Simulation summary

We ran DFT (r2SCAN) on Ca<sub>13</sub>Sr<sub>3</sub> in Amm2 and found that its rigidity modulus is 8.4 GPa, its Young's modulus is 21.6 GPa, its Poisson ratio (ν) is 0.28, its density is 1.79 g/cc, its bulk modulus (K) is 16.4 GPa and its universal anisotropy index (5G_V/G<sub>R</sub> + K<sub>V</sub>/K<sub>R</sub> − 6) is 3.8.
We ran r2SCAN+rVV10 on BaBSe<sub>3</sub> in P2<sub>1</sub>/c and found that its volume per atom is 27 Å³/atom.
We ran MS1 on GeSc<sub>2</sub>Te<sub>4</sub> in I-4 and found that its E<sub>f</sub> is -0.7 eV per atom.
When the Si (111)/Zr<sub>2</sub>Si interface, with Sn segregated at the interface is calculated with DFT (r2SCAN), the γ<sub>int</sub> is 0.77 J/m2.
When MgTm<sub>2</sub>Se<sub>4</sub> spinel is calculated with r2SCAN+rVV10, the F<sub>vib</sub> including zero-point energy at 50 K is 26 meV/atom, the F<sub>vib</sub> including zero-point energy at 100 K is 21 meV/atom, the F<sub>vib</sub> including zero-point energy at 200 K is -2 meV/atom, the F<sub>vib</sub> including zero-point energy at 298 K is -36 meV/atom, the F<sub>vib</sub> including zero-point energy at 600 K is -184 meV/atom and the F<sub>vib</sub> including zero-point energy at 1000 K is -439 meV/atom.
We ran DFT (r2SCAN) on CdB<sub>2</sub>H<sub>8</sub> in P4<sub>2</sub>nm and found that its principal component of the electric field gradient at the cadmium site is -1.62 ×10²¹ V/m², its Cd-site field-gradient asymmetry parameter is 0.48, its principal component of the electric field gradient at the boron site is 1.01 ×10²¹ V/m², its B-site field-gradient asymmetry parameter is 0.33, its unsigned quadrupole coupling constant (QCC) of B is 0.988 MHz and its highest B NQR frequency is 0.503 MHz.
We ran DFT (r2SCAN) on a nearest-neighbor Al<sub>Zn</sub>–Si<sub>Ga</sub> pair in ZnGaInO<sub>4</sub> in P2/m (ordered alloy) and found that its E<sub>bind</sub> for Al<sub>Zn</sub><sup>+1</sup> + Si<sub>Ga</sub><sup>+1</sup> → (Al<sub>Zn</sub>-Si<sub>Ga</sub>)<sup>+2</sup> (positive = bound) is -0.24 eV.
We ran hybrid DFT (HSE06) on Rh<sub>2</sub>SrO<sub>4</sub> in Pmmn and found that its calculated E<sub>g</sub> is 3.2 eV.
When CrCsCl<sub>3</sub> in C2/c is calculated with r2SCAN+U+rVV10, the unsigned quadrupole coupling constant (QCC) of Cr is 24.9 MHz and the highest Cr NQR frequency is 12.8 MHz.
When PmSeCl in P2<sub>1</sub>/m is calculated with r2SCAN+rVV10, the effective electron mass at 19° to the [10−1] direction is 0.96 m_e, the electron effective mass along b is 1.3 m_e and the effective electron mass at 4° to the [101] direction is 1.6 m_e.
When C on O's site next to Si on Hf's site in monoclinic HfO2 in P21/c is calculated with hybrid DFT (HSE06) (remark: shallow levels aren't counted), the lowest stable net charge is -2 e.
We ran DFT (r2SCAN) on AgTaO3 in R-3c and found that its density is 9.23 g/cc, its energy above the convex hull of competing phases is -1 meV/atom and its E<sub>coh</sub> per atom is 6.07 eV per atom. When AgTaO3 (perovskite type) is measured, the density is 9.244 g/cm³ (X-ray cell volume).
We ran r2SCAN+rVV10 on Zr<sub>2</sub>AtBr<sub>5</sub> in Amm2 and found that its average electron effective mass is 1.50 m_e.
We ran MACE-MPA-0 (machine-learned potential) on Co<sub>2</sub>ZrP<sub>2</sub> in P-3m1 (remark: without LO-TO splitting) and found that its highest phonon wavenumber at q = 0 (without LO–TO splitting) is 374 cm-1.
When FePd2Te6 in C2/m is calculated with r2SCAN+rVV10, the E<sub>exfol</sub> is 35.4 meV/Å², the exfoliation energy is 163 meV/atom, the monolayer DOS at E<sub>F</sub> is 0.20 per eV per atom, the monolayer band overlap is 0.37 eV and the monolayer work function is 4.75 eV.
We ran DFT (r2SCAN) on WGaK<sub>3</sub>N<sub>4</sub> in Pnna and found that its rigidity modulus is 20 GPa and its Young's modulus is 53 GPa.
We ran DFT (r2SCAN) on Ca2ZnAsP in Cmc21 and found that its hull distance is 5 meV/atom, its E<sub>coh</sub> per atom is 3.53 eV per atom and its density is 3.67 g/cc.
When Fe4Ge in I4/m is calculated with DFT-PBEsol, the current-weighted MFP at 300 K is 8.6 nm and the net majority-spin polarisation of the electric current is 73 %.
We ran DFT (r2SCAN) on InCuRh<sub>2</sub>B in P4/mmm and found that its plasma energy ħω_p is 4.66 eV, its root mean square (RMS) electron velocity on the Fermi surface is 6.91 ×10⁵ m/s, its ρ<sub>0λ</sub> product is 15.8 ×10⁻¹⁶ Ω m², its smallest intraband plasma frequency is 4.00 eV, its maximum plasma energy ħω_p is 5.77 eV and its resistivity–mean free path product along the best axis is 10.4 ×10⁻¹⁶ Ω m².
We ran r2SCAN+rVV10 on Na3Tl3CaI8 in R-3m and found that its rms atomic displacement of sodium per Cartesian direction at 298 K is 0.188 Å, its rms atomic displacement of thallium per Cartesian direction at 298 K is 0.189 Å, its rms atomic displacement of calcium per Cartesian direction at 298 K is 0.161 Å and its rms atomic displacement of iodine per Cartesian direction at 298 K is 0.169 Å.
We ran DFT (r2SCAN) on PuCs<sub>5</sub>O<sub>6</sub> in C2/m and found that its hull distance is 0.0 meV/atom, its E<sub>coh</sub> per atom is 4.02 eV per atom, its density is 5.91 g/cc and its SOC-corrected formation energy is -2.102 eV per atom.
We ran DFT (r2SCAN) on PtCo<sub>8</sub> in I4/mmm and found that its E<sub>f</sub> is 0.0 eV per atom.
We ran DFT-PBEsol on PtSrTeO<sub>6</sub> in P312 and found that its volume per atom is 14 Å³/atom.
When Cu<sub>4</sub>Y<sub>4</sub>K<sub>2</sub>Se<sub>9</sub> in C2/m is calculated with DFT (r2SCAN), the E<sub>f</sub> is -1.5 eV per atom.